formula; symmetry; method; result
C18H20O2; No. 2; r2SCAN+rVV10; "energy above hull 132 meV/atom; cohesive energy 4.94 eV/atom; density 1.33 g/cm³"
LuBiO3 (lutetium bismuth oxide); No. 15; r2SCAN; "energy above hull 31 meV/atom; cohesive energy 5.57 eV/atom; density 9.26 g/cm³; formation energy with spin-orbit coupling -2.456 eV/atom"
NaCu2UI8 (sodium copper uranium iodide); No. 2; r2SCAN+U; "energy above hull 35 meV/atom; density 4.94 g/cm³"
BaSr3O4; Cmmm; r2SCAN; "energy above hull 26 meV/atom; cohesive energy 5.24 eV/atom; density 5.29 g/cm³"